First-principles data

* triclinic Sr₄SnN₄ in P1̄, triclinic: AMSET without the carriers' screening of phonons (r²SCAN's bands fitted to HSE06's, with spin-orbit coupling) polar optical phonon (POP) fraction of intrinsic hole scattering at 600 K 97 %, AMSET p-type PF_best/PF_worst at 600 K and the optimal doping for the best axis 1.9, AMSET best-axis power factor S²σ at optimal hole doping at 600 K 3.8 μW/(cm K²), electrical conductivity σ computed with AMSET for 10¹⁹ cm⁻³ hole doping at 600 K 2 S/cm, AMSET carrier mobility at a p-type doping level of 10¹⁹ cm⁻³ and T = 600 K 1 cm²/(V s)
* hexagonal Au₅Al in P6̄2m, hexagonal: PET-OMat-S (machine-learned potential) average volume per atom 17.5 Å^3/atom
* rhombohedral AuCrTe₂ in R3̄m, rhombohedral: r²SCAN+rVV10 d ln M/d ln V 0.68, bulk modulus (K) 47.1 GPa
* triclinic Sn₂(SO₄)₃ in P1̄, triclinic: HSE electronic part of the relative permittivity (ε_el) 2.85, refractive index 1.69, linear birefringence 0.052, sub-bandgap reflectance 0.066, electronic polarizability 21.2 Å³ per formula unit